DFT results

Task: estimate the hybrid DFT (HSE06) result for C30H28N2O4 (P-1).
Answer: theoretical direct gap E<sub>g</sub>^dir 3.65 eV and theoretical E<sub>g</sub> (with SOC) 3.53 eV

Q: What does hybrid DFT (HSE06) give for SrCe2ZnN4 (Cmcm)?
A: The theoretical direct gap E<sub>g</sub>^dir is 2.49 eV and the theoretical E<sub>g</sub> (with SOC) is 2.21 eV.

Task: estimate the hybrid DFT (HSE06) result for ordered Rb<sub>0.5</sub>K<sub>0.5</sub>Se (P-62m).
Answer: theoretical direct gap E<sub>g</sub>^dir 2.24 eV, theoretical E<sub>g</sub> (with SOC) 1.58 eV and theoretical direct gap E<sub>g</sub>,dir with spin-orbit coupling included 2.13 eV

Q: What does DFT (r2SCAN) give for RbClO<sub>3</sub> (rubidium chlorate) (R3m)?
A: The theoretical direct gap E<sub>g</sub>^dir is 5.66 eV.

Q: What does r2SCAN+rVV10 give for BaBr<sub>6</sub>HgU (P-31c)?
A: The theoretical direct gap E<sub>g</sub>^dir is 0.68 eV.

Task: estimate the hybrid DFT (HSE06) result for Na2Mn2S3 (C2/c).
Answer: theoretical direct gap E<sub>g</sub>^dir 3.47 eV

Q: What does hybrid DFT (HSE06) give for O<sub>2</sub>PbZn (Pnma)?
A: The theoretical direct gap E<sub>g</sub>^dir is 2.96 eV, the crystal density is 7.45 g/cm3 and the E<sub>compound</sub> − E<sub>competing</sub> phases is 102 meV per atom.

Q: What does hybrid DFT (HSE06) give for Na2C6O6S2Cl4·2H2O (P21/c)?
A: The theoretical direct gap E<sub>g</sub>^dir is 4.05 eV and the theoretical E<sub>g</sub> (with SOC) is 3.88 eV.

Q: What does hybrid DFT (HSE06) give for C<sub>9</sub>H<sub>12</sub>N<sub>8</sub> (P-1)?
A: The theoretical direct gap E<sub>g</sub>^dir is 4.06 eV and the theoretical E<sub>g</sub> (with SOC) is 4.00 eV.

Q: What does hybrid DFT (HSE06) give for AmCaCrO<sub>4</sub> (P-1)?
A: The theoretical direct gap E<sub>g</sub>^dir is 3.01 eV.

Q: What does hybrid DFT (HSE06) give for apatite-type Ba<sub>5</sub>FO<sub>12</sub>V<sub>3</sub>?
A: The theoretical direct gap E<sub>g</sub>^dir is 5.71 eV and the theoretical E<sub>g</sub> (with SOC) is 5.69 eV.

Q: What does vdW-DF2 give for K2CuNbS4 (Fddd)?
A: The theoretical direct gap E<sub>g</sub>^dir is 2.03 eV.

Q: What does hybrid DFT (HSE06) give for CuAuAl2Te4 (I-4)?
A: The theoretical direct gap E<sub>g</sub>^dir is 1.80 eV, the theoretical E<sub>g</sub> (with SOC) is 1.58 eV and the theoretical direct gap E<sub>g</sub>,dir with spin-orbit coupling included is 1.58 eV.

Q: What does hybrid DFT (HSE06) give for CrF<sub>8</sub>Mn<sub>2</sub>Sr (Cmmm)?
A: The theoretical direct gap E<sub>g</sub>^dir is 3.38 eV.

Task: estimate the hybrid DFT (HSE06) result for C<sub>4</sub>H<sub>7</sub>N<sub>9</sub> (P2<sub>1</sub>/c).
Answer: theoretical direct gap E<sub>g</sub>^dir 4.65 eV and theoretical E<sub>g</sub> (with SOC) 4.65 eV

Q: What does hybrid DFT (HSE06) give for BrHMnS (Pmn2<sub>1</sub>)?
A: The theoretical direct gap E<sub>g</sub>^dir is 3.81 eV.

Task: estimate the hybrid DFT (HSE06) result for BiCl<sub>6</sub>TlV (P-31c).
Answer: theoretical direct gap E<sub>g</sub>^dir 3.17 eV and theoretical E<sub>g</sub> (with SOC) 2.12 eV

Task: estimate the hybrid DFT (HSE06) result for ZnO (zinc monoxide) (R3m).
Answer: theoretical direct gap E<sub>g</sub>^dir 2.49 eV and theoretical E<sub>g</sub> (with SOC) 2.47 eV
Experiment gives ZnO (hexagonal, P63mc) a band gap of 3.35 eV. Experiment gives ZnO (phase not stated) a band gap of 3.2 eV (probably optical gap).

Q: What does DFT (r2SCAN) give for CsH<sub>7</sub>P<sub>4</sub> (P1)?
A: The theoretical direct gap E<sub>g</sub>^dir is 2.42 eV.

Task: estimate the hybrid DFT (HSE06) result for Ag2MgHgCl6 (R3).
Answer: theoretical direct gap E<sub>g</sub>^dir 2.69 eV, theoretical E<sub>g</sub> (with SOC) 2.63 eV and theoretical direct gap E<sub>g</sub>,dir with spin-orbit coupling included 2.63 eV

Task: estimate the DFT (r2SCAN) result for La2ThO3Te2 (P4/nmm).
Answer: theoretical direct gap E<sub>g</sub>^dir 1.15 eV

Task: estimate the hybrid DFT (HSE06) result for C<sub>15</sub>H<sub>8</sub>Cl<sub>5</sub>NO (P-1).
Answer: theoretical direct gap E<sub>g</sub>^dir 3.83 eV and theoretical E<sub>g</sub> (with SOC) 3.79 eV

Q: What does DFT (r2SCAN) give for Bi<sub>4</sub>Ir<sub>2</sub>O<sub>11</sub> (P-1)?
A: The theoretical direct gap E<sub>g</sub>^dir is 0.05 eV and the theoretical E<sub>g</sub> (with SOC) is 0.00 eV.

Q: What does hybrid DFT (HSE06) give for AuBiCl<sub>6</sub> (P-1)?
A: The theoretical direct gap E<sub>g</sub>^dir is 2.77 eV, the theoretical E<sub>g</sub> (with SOC) is 2.73 eV and the theoretical direct gap E<sub>g</sub>,dir with spin-orbit coupling included is 2.75 eV.